DFT results

At the DFT-r2SCAN level, Cu5Al (space group Cmmm) shows a lowest ω_opt(Γ) (< 0 if imaginary) of 157.1 cm-1.

According to DFT-HSE06, TiPt3 (space group I4/mmm) has a lowest ω_opt(Γ) (< 0 if imaginary) of 103.3 cm-1.

At the r2SCAN+D3(BJ) level, C2HgN2 (space group I-42d) (pressure: 1 GPa) shows a lowest ω_opt(Γ) (< 0 if imaginary) of 40.73 cm-1.

At the DFT-PBEsol level, K2AuBr2Cl2 (space group Cmmm) (biaxially strained by -0.5% in the (001) plane) shows a lowest ω_opt(Γ) (< 0 if imaginary) of 48.37 cm-1.

According to DFT-r2SCAN, TaNiSi (space group F-43m) (biaxially strained by -1% in the (001) plane) has a lowest ω_opt(Γ) (< 0 if imaginary) of 236.3 cm-1.

According to DFT-r2SCAN, ordered MnS0.75Se0.25 (space group Cm) (same cell size and shape as Cd4S3Se) has a lowest ω_opt(Γ) (< 0 if imaginary) of 66.21 cm-1.

At the HSE06+D3(BJ) level, La2CCl2 (space group P-3m1) (on the lattice of Gd2CCl2) shows a lowest ω_opt(Γ) (< 0 if imaginary) of -229.5 cm-1.

At the DFT-HSE06 level, V2Pd5Pt (space group I4/mmm) (remark: not the ground state) shows a lowest ω_opt(Γ) (< 0 if imaginary) of 52.26 cm-1.